DFT results

| crystal | symmetry | functional | result |
|---|---|---|---|
| CrB-type HfAl | Cmcm | r2SCAN | single-crystal elastic constant C11 190 GPa; single-crystal elastic constant C12 69.5 GPa; single-crystal elastic constant C13 103 GPa; single-crystal elastic constant C22 252 GPa; single-crystal elastic constant C23 56.5 GPa; single-crystal elastic constant C33 221 GPa |
| C13H11CoNO6 | P-1 | r2SCAN+rVV10 | single-crystal elastic constant C11 26.2 GPa; single-crystal elastic constant C12 24.4 GPa; single-crystal elastic constant C13 23.2 GPa; single-crystal elastic constant C22 102 GPa; single-crystal elastic constant C23 40.0 GPa; single-crystal elastic constant C33 75.5 GPa |
| Ca<sub>2</sub>YCu<sub>4</sub>Ge<sub>4</sub> | Immm | r2SCAN | single-crystal elastic constant C44 54.2 GPa; single-crystal elastic constant C55 53.6 GPa; single-crystal elastic constant C66 69.0 GPa |
| ZrGeF6 | P2/c | r2SCAN+rVV10 | single-crystal elastic constant C46 -4.3 GPa |
| La<sub>4</sub>IrTe<sub>2</sub>Se | P2/m | r2SCAN+rVV10 | single-crystal elastic constant C44 44.5 GPa; single-crystal elastic constant C55 24.8 GPa; single-crystal elastic constant C66 28.8 GPa; single-crystal elastic constant C15 -0.7 GPa; single-crystal elastic constant C25 8.2 GPa; single-crystal elastic constant C35 0.3 GPa |
| TbNi3Ga2 | P6/mmm | r2SCAN | single-crystal elastic constant C11 216 GPa; single-crystal elastic constant C12 88.9 GPa; single-crystal elastic constant C13 98.7 GPa; single-crystal elastic constant C33 260 GPa; single-crystal elastic constant C44 63.1 GPa |
| CoNi<sub>2</sub> | P2<sub>1</sub>/m | r2SCAN | single-crystal elastic constant C46 1.3 GPa |
| SrAuGa<sub>3</sub> | Cmcm | r2SCAN | single-crystal elastic constant C11 94.4 GPa; single-crystal elastic constant C12 63.9 GPa; single-crystal elastic constant C13 50.7 GPa; single-crystal elastic constant C22 104 GPa; single-crystal elastic constant C23 47.3 GPa; single-crystal elastic constant C33 96.8 GPa |
| Ba<sub>8</sub>Sr<sub>2</sub>Zn | Immm | r2SCAN | single-crystal elastic constant C44 2.1 GPa; single-crystal elastic constant C55 8.1 GPa; single-crystal elastic constant C66 3.2 GPa |
| BiGa<sub>2</sub>SbO<sub>8</sub> | Cmmm | r2SCAN | single-crystal elastic constant C44 112 GPa; single-crystal elastic constant C55 78.4 GPa; single-crystal elastic constant C66 46.1 GPa |
| Y3CuGa3Sn2 | P-62m | r2SCAN | single-crystal elastic constant C11 109 GPa; single-crystal elastic constant C12 55.0 GPa; single-crystal elastic constant C13 48.3 GPa; single-crystal elastic constant C33 144 GPa; single-crystal elastic constant C44 51.9 GPa |
| BaAsSe<sub>2</sub> | C2 | r2SCAN+rVV10 and r2SCAN | single-crystal elastic constant C46 0.6 GPa |
| Sr<sub>3</sub>MgAl | Cmcm | r2SCAN | single-crystal elastic constant C44 17.6 GPa; single-crystal elastic constant C55 11.1 GPa; single-crystal elastic constant C66 18.6 GPa |
| MgTiV(PO<sub>4</sub>)<sub>3</sub> | Cc | r2SCAN+U | single-crystal elastic constant C46 0.0 GPa |
| CaLaFeCrO<sub>6</sub> | Pc | r2SCAN+U | single-crystal elastic constant C46 0.8 GPa |
| Zr2CoCuZn | P2_1/m | r2SCAN | single-crystal elastic constant C44 59.1 GPa; single-crystal elastic constant C55 32.8 GPa; single-crystal elastic constant C66 63.4 GPa; single-crystal elastic constant C15 -18.0 GPa; single-crystal elastic constant C25 5.8 GPa; single-crystal elastic constant C35 13.5 GPa |
| InNbS<sub>2</sub> | P-6m2 | r2SCAN | single-crystal elastic constant C11 139 GPa; single-crystal elastic constant C12 47.1 GPa; single-crystal elastic constant C13 5.4 GPa; single-crystal elastic constant C33 123 GPa; single-crystal elastic constant C44 16.1 GPa |
| SmCoSi | P4/nmm | r2SCAN | single-crystal elastic constant C11 176 GPa; single-crystal elastic constant C12 25.1 GPa; single-crystal elastic constant C13 61.4 GPa; single-crystal elastic constant C33 90.7 GPa; single-crystal elastic constant C44 40.1 GPa; single-crystal elastic constant C66 92.7 GPa |
| NbO(AsO<sub>4</sub>) | Pnma | r2SCAN | single-crystal elastic constant C44 64.7 GPa; single-crystal elastic constant C55 26.6 GPa; single-crystal elastic constant C66 22.0 GPa |
| BaBiVO5 | P-1 | r2SCAN | single-crystal elastic constant C24 6.8 GPa; single-crystal elastic constant C25 3.3 GPa; single-crystal elastic constant C26 -20.2 GPa; single-crystal elastic constant C34 -12.0 GPa; single-crystal elastic constant C35 12.6 GPa; single-crystal elastic constant C36 19.5 GPa |
| CdBeS<sub>2</sub> | Pmc2<sub>1</sub> | r2SCAN | single-crystal elastic constant C11 111 GPa; single-crystal elastic constant C12 49.9 GPa; single-crystal elastic constant C13 38.8 GPa; single-crystal elastic constant C22 132 GPa; single-crystal elastic constant C23 56.0 GPa; single-crystal elastic constant C33 149 GPa |
| Sc<sub>2</sub>Mg<sub>2</sub>Rh<sub>3</sub> | R-3m | r2SCAN | single-crystal elastic constant C11 165 GPa; single-crystal elastic constant C12 77.0 GPa; single-crystal elastic constant C13 69.0 GPa; single-crystal elastic constant C33 144 GPa; single-crystal elastic constant C44 37.0 GPa; single-crystal elastic constant C14 13.8 GPa |
| Al2BiP | I-42d | r2SCAN+rVV10 and r2SCAN | single-crystal elastic constant C11 100 GPa; single-crystal elastic constant C12 48.1 GPa; single-crystal elastic constant C13 50.6 GPa; single-crystal elastic constant C33 98.2 GPa; single-crystal elastic constant C44 49.1 GPa; single-crystal elastic constant C66 46.9 GPa |
| C11H10AgN3O3 | P2/c | r2SCAN+rVV10 | single-crystal elastic constant C44 3.9 GPa; single-crystal elastic constant C55 13.0 GPa; single-crystal elastic constant C66 -0.2 GPa; single-crystal elastic constant C15 6.2 GPa; single-crystal elastic constant C25 -1.6 GPa; single-crystal elastic constant C35 5.8 GPa |
| CaNi<sub>2</sub>(PO<sub>4</sub>)<sub>2</sub> | C2/c | r2SCAN+U | single-crystal elastic constant C11 143 GPa; single-crystal elastic constant C12 73.9 GPa; single-crystal elastic constant C13 83.3 GPa; single-crystal elastic constant C22 136 GPa; single-crystal elastic constant C23 36.5 GPa; single-crystal elastic constant C33 120 GPa |
| Ta<sub>8</sub>NbMo<sub>2</sub> | C2/m | r2SCAN | single-crystal elastic constant C11 302 GPa; single-crystal elastic constant C12 169 GPa; single-crystal elastic constant C13 164 GPa; single-crystal elastic constant C22 291 GPa; single-crystal elastic constant C23 165 GPa; single-crystal elastic constant C33 306 GPa |
| lepidocrocite (iron(III) oxyhydroxide) | Cmc2<sub>1</sub> | r2SCAN+U+rVV10 and HSE06 | single-crystal elastic constant C11 245 GPa; single-crystal elastic constant C12 38.3 GPa; single-crystal elastic constant C13 81.9 GPa; single-crystal elastic constant C22 108 GPa; single-crystal elastic constant C23 76.2 GPa; single-crystal elastic constant C33 261 GPa |
| Cr<sub>4</sub>SnS<sub>8</sub> | F-43m | r2SCAN | single-crystal elastic constant C11 91.1 GPa; single-crystal elastic constant C12 45.1 GPa; single-crystal elastic constant C44 41.9 GPa |
| NiRh<sub>2</sub>Zn<sub>4</sub> | I4/mmm | r2SCAN | single-crystal elastic constant C11 207 GPa; single-crystal elastic constant C12 122 GPa; single-crystal elastic constant C13 128 GPa; single-crystal elastic constant C33 236 GPa; single-crystal elastic constant C44 101 GPa; single-crystal elastic constant C66 96.7 GPa |
| La<sub>2</sub>PdSn<sub>3</sub> | Cm | r2SCAN | single-crystal elastic constant C44 38.1 GPa; single-crystal elastic constant C55 21.6 GPa; single-crystal elastic constant C66 29.2 GPa; single-crystal elastic constant C15 -0.8 GPa; single-crystal elastic constant C25 10.3 GPa; single-crystal elastic constant C35 -4.6 GPa |
| K2Ag4Se3 | C2/m | r2SCAN | single-crystal elastic constant C46 -1.7 GPa |
| V<sub>5</sub>Mo<sub>2</sub>Al<sub>2</sub> | P-1 | r2SCAN | single-crystal elastic constant C11 282 GPa; single-crystal elastic constant C12 130 GPa; single-crystal elastic constant C13 92.1 GPa; single-crystal elastic constant C22 275 GPa; single-crystal elastic constant C23 131 GPa; single-crystal elastic constant C33 231 GPa |